optB88-vdW run on Ag2ZnIn in I-4m2 finished: unit cell volume = 151.6 Å³, number of formula units Z = 2
DFT-PBE run on AgCuAl₂ in R3m, no. 160 finished: conventional cell volume (hexagonal axes) = 187.1 Å³, number of formula units Z = 3
r2SCAN+rVV10 run on NiGe in Pm-3m, no. 221 finished: cell volume V = 25.02 Å³, number of atoms in the cell = 2, volume per atom = 12.51 Å³
r2SCAN+rVV10 run on Ge2Bi5 in P-1 finished: unit cell volume (56 atoms) = 1803 Å³
DFT-PBE run on TaNbC2 in P-6m2 finished: volume of the conventional unit cell = 44.79 Å³, number of formula units Z = 1, volume per atom = 11.20 Å³
r2SCAN+SOC run on Hf2Ta3Si4 in P21/c finished: volume of the unit cell (Z = 2) = 291.9 Å³
DFT (r2SCAN) run on Rb₂In₃Re₅O₂₀ in C2, no. 5 finished: unit cell volume = 2179 Å³, number of atoms in the cell = 120
hybrid DFT (HSE06) run on BaCa₅O₆ in C2/m, no. 12 finished: unit cell volume (24 atoms) = 361.2 Å³